Simulation summary

1. Ca2MgIrO6 [C2/m]: DFT (r2SCAN) magnetization M 0.0 μB/atom
2. Ag8In8OTe15 [C2]: HSEsol magnetization M 0.0 μB/atom
3. Mg5Ni6Sn [Cmmm]: DFT (r2SCAN) magnetization M 0.1 μB/atom
4. CsIrWO6 [Imma]: DFT (r2SCAN) magnetization M 0.0 μB/atom